Simulation summary

According to PBE, TiC (P63mc) has a conventional cell volume (8 atoms) of 95.37 Å³.

According to MS1, Ir4MgZnTi2 (I4/mmm) has a conventional cell volume (16 atoms) of 227.1 Å³.

According to r2SCAN, Ni3Lu2B6 (Cmmm) has a conventional cell volume (22 atoms) of 221.1 Å³.

At the PBE level, Au2Li2Cs (I4/mmm) shows a conventional cell volume of 277.0 Å³ and a number of atoms in the cell of 10.

According to PBEsol, In3CuSr (I4mm) has a conventional cell volume (Z = 2) of 241.9 Å³.

At the HSE06 level, HgZn3STe3 (Amm2) shows a conventional cell volume of 449.7 Å³, a number of formula units Z of 2 and a volume per atom of 28.11 Å³.

According to PET-MAD (a learned potential that was trained on r²SCAN), at its own relaxed structure and not DFT's, SnIrZr (P-62c) has a conventional cell volume of 345.4 Å³ and a number of atoms in the cell of 18.

According to MACE-MPA-0 (machine-learned potential), NaCl-type LaN has a conventional cell volume (Z = 4) of 149.0 Å³.

According to PBEsol, fluorite-type CuAl2 has a conventional cell volume of 189.0 Å³ and a number of formula units Z of 4.

At the HSE06 level, ScHo3O6 (R-3) shows a conventional cell volume (hexagonal axes, Z = 6) of 829.8 Å³.

At the r²SCAN+rVV10 level, Au3GeTe4 (I-42m) shows a conventional cell volume of 475.4 Å³ and a number of atoms in the cell of 16.

According to PET-OMat-S (machine-learned potential), Cu has a conventional cell volume (4 atoms) of 47.13 Å³.

At the SevenNet-0 (machine-learned potential) level, MoTiCN (R3m) shows a conventional cell volume (hexagonal axes, 12 atoms) of 120.2 Å³.

According to r2SCAN, Ni9Si2Sb (P4/mmm) has a conventional cell volume of 133.4 Å³ and a number of atoms in the cell of 12.

At the r2SCAN level, Ca3Ni7B2 (R-3m) shows a conventional cell volume (hexagonal axes, 36 atoms) of 475.2 Å³ and a volume per atom of 13.20 Å³.

At the MACE-MPA-0 (machine-learned potential) level, AlCuRhNi (Pmm2) shows a conventional cell volume of 50.67 Å³ and a number of formula units Z of 1.

According to r2SCAN, MnCrN2 (P4/mmm) has a conventional cell volume of 36.20 Å³ and a number of formula units Z of 1.

At the r2SCAN level, La4Ge3Si (Pmm2) shows a conventional cell volume of 213.9 Å³ and a number of atoms in the cell of 8.

According to r²SCAN+rVV10, LiSH (R3m) has a conventional cell volume (hexagonal axes, 9 atoms) of 138.2 Å³.

At the r2SCAN level, MoTa15Zn8N32 (P1) shows a conventional cell volume of 668.1 Å³, a number of atoms in the cell of 56 and a volume per atom of 11.93 Å³.

At the PBEsol level, MgSrSi4 (P6/mmm) shows a conventional cell volume (6 atoms) of 114.4 Å³.

According to LDA, ZnMg3S4 (P-43m) has a conventional cell volume of 168.8 Å³, a number of formula units Z of 1 and a volume per atom of 21.10 Å³.

At the MACE-MPA-0 (machine-learned potential) level, TiCoLi2O4 (C2/m) shows a conventional cell volume (Z = 2) of 150.5 Å³.

According to MACE-MPA-0 (machine-learned potential), 3C-SiC (F-43m) has a conventional cell volume of 84.40 Å³ and a number of formula units Z of 4.

At the PBE+D3(BJ) level, Ag3Sb (P63/mmc) shows a conventional cell volume of 165.8 Å³, a number of atoms in the cell of 8 and a volume per atom of 20.73 Å³.

At the r2SCAN level, Ni2MnGa (Fm-3m) shows a conventional cell volume of 192.0 Å³ and a number of formula units Z of 4.

According to MACE-MPA-0+D3(BJ) (machine-learned potential), Mg2CdZnO4 (P3m1) has a conventional cell volume (8 atoms) of 103.9 Å³ and a volume per atom of 12.99 Å³.

According to PBEsol, ZrSnSrBaO6 (Pmmm) has a conventional cell volume of 140.0 Å³ and a number of formula units Z of 1.

According to LDA, SrC2-II has a conventional cell volume (12 atoms) of 216.2 Å³ and a volume per atom of 18.02 Å³.

According to r2SCAN, MnSn (P6/mmm) has a conventional cell volume (6 atoms) of 113.8 Å³.

According to MACE-MPA-0+D3(BJ) (machine-learned potential), MoWS4 (C2/m) has a conventional cell volume of 431.2 Å³ and a number of formula units Z of 4.

At the r2SCAN level, Al2Ca3Ge2 (Immm) shows a conventional cell volume (Z = 2) of 347.3 Å³.